tetragonal Sr2Pd3CuGa4 (P-4m2) / DFT-r2SCAN / states at the Fermi level per eV per atom of its element (Sr 4d) 0.47 / states at the Fermi level per eV per atom of its element (Pd 4d) 0.22 / states at the Fermi level per eV per atom of its element (Cu 3d) 0.11 / states at the Fermi level per eV per atom of its element (Ga 4s) 0.066 / states at the Fermi level per eV per atom of its element (Ga 4p) 0.59
orthorhombic ScMg2Zn (Cmcm) / DFT-r2SCAN / states at the Fermi level per eV per atom of its element (Sc 3d) 1.37 / states at the Fermi level per eV per atom of its element (Zn 3d) 0.010
hexagonal CaPt3Sn2 (P6/mmm) / DFT-r2SCAN / states at the Fermi level per eV per atom of its element (Ca 3d) 0.33 / states at the Fermi level per eV per atom of its element (Pt 5d) 0.55 / states at the Fermi level per eV per atom of its element (Sn 5s) 0.072 / states at the Fermi level per eV per atom of its element (Sn 5p) 0.48
monoclinic RbEu2F8 (C2/m) / DFT-r2SCAN / states at the Fermi level per eV per atom of its element (Eu 5d) 0.011 / states at the Fermi level per eV per atom of its element (Eu 4f) 3.38 / states at the Fermi level per eV per atom of its element (F 2p) 0.29
cubic ZrFe4Sb (F-43m) / DFT-r2SCAN / states at the Fermi level per eV per atom of its element (Zr 4d) 0.13 / states at the Fermi level per eV per atom of its element (Fe 3d) 0.25 / states at the Fermi level per eV per atom of its element (Sb 5s) 0.001 / states at the Fermi level per eV per atom of its element (Sb 5p) 0.013
FePdPt (C2/c) / DFT-r2SCAN / states at the Fermi level per eV per atom of its element (Fe 3d) 0.56 / states at the Fermi level per eV per atom of its element (Pd 4d) 0.30 / states at the Fermi level per eV per atom of its element (Pt 5d) 0.38
tetragonal Pd5Pt4Ge4 (I4/m) / DFT-r2SCAN / states at the Fermi level per eV per atom of its element (Pd 4d) 0.21 / states at the Fermi level per eV per atom of its element (Pt 5d) 0.22 / states at the Fermi level per eV per atom of its element (Ge 4s) 0.054 / states at the Fermi level per eV per atom of its element (Ge 4p) 0.25
monoclinic La2Ni2Cu3 (C2/m) / DFT-r2SCAN / states at the Fermi level per eV per atom of its element (La 5d) 0.73 / states at the Fermi level per eV per atom of its element (La 4f) 0.071 / states at the Fermi level per eV per atom of its element (Ni 3d) 0.50 / states at the Fermi level per eV per atom of its element (Cu 3d) 0.092